Compound	Space group	Method	Result
orthorhombic LaPtAg	No. 51	r2SCAN meta-GGA	real part of the dielectric function at 633 nm 2.5; ε″(633 nm) 12
monoclinic BaSr4O5	No. 12	r2SCAN meta-GGA	C11 155 GPa; C12 56.2 GPa; C13 54.0 GPa; C22 158 GPa; C23 50.1 GPa; C33 160 GPa
tetragonal Sr2Pd3AgAl4	No. 115	r2SCAN meta-GGA	Sr 4d partial density of states at the Fermi level per eV per Sr atom 0.58; Pd 4d partial density of states at the Fermi level per eV per Pd atom 0.21; Ag 4d partial density of states at the Fermi level per eV per Ag atom 0.070; Al 3p partial density of states at the Fermi level per eV per Al atom 0.65
CrNi6Al	P4/mmm	r2SCAN + spin-orbit coupling	total spin magnetisation (μ₀M_spin) 0.18 T
orthorhombic Cu5Zn7Ga	No. 44	r2SCAN meta-GGA	Ga 4p electron count per atom (filled states) 3.0; barycentre of the filled part of the Ga 4p band referenced to the Fermi energy -3.66 eV
CaNiSiGe2	I4mm	r2SCAN meta-GGA	calculated bandgap 0.0 eV
hexagonal Cr5BSi3	No. 193	r2SCAN meta-GGA	density of states within about 0.4 eV of the Fermi energy 0.603 states/eV per atom; spin polarisation in the vicinity of the Fermi level 4.58 %; highest spin moment of any atom 1.218 Bohr magnetons
orthorhombic K2CdBrCl3	No. 71	r2SCAN+rVV10	me* along b 0.38 m_e; electron effective mass along the a axis 0.42 m_e; effective mass of electrons along the crystallographic c axis 1.2 m_e